Calculated properties

[DFT (PBEsol)] scandium orthotantalate in Cmc21: conventional cell volume = 303.2 Å³, number of atoms in the cell = 24, volume per atom = 12.63 Å³
[MACE-MPA-0 (machine-learned potential)] LaPt2PdSi2 in P-3m1: conventional cell volume = 109.1 Å³, number of atoms in the cell = 6, volume per atom = 18.18 Å³
[r2SCAN meta-GGA] Ti6FeTeS in P-6: conventional cell volume = 142.3 Å³, number of atoms in the cell = 9
[SevenNet-0 (machine-learned potential)] Ni3Fe in C2/m: conventional cell volume (Z = 2) = 87.02 Å³